Computed values

Within DFT (r2SCAN), the (001) surface of triclinic BiHP4O12 in P-1, #2 (terminated by O over O and PO) is found to have a specific surface energy of 0.4 J m⁻².